Calculated properties

[DFT (PBEsol)] CuIrMo6 (space group Pm-3, No. 200): conventional cell volume (8 atoms) = 117.8 Å³
[GFN1-xTB (tight binding)] Al3AsBP3 (space group Pmm2, No. 25): unit cell volume (Z = 1) = 152.1 Å³
[r²SCAN+U] chromium dioxide (CrO2) (space group I4/m, No. 87): unit cell volume = 280.3 Å³, number of atoms in the cell = 24
[r²SCAN+D4] Zn5Se4Te (space group I-4m2): conventional cell volume = 471.4 Å³, number of atoms in the cell = 20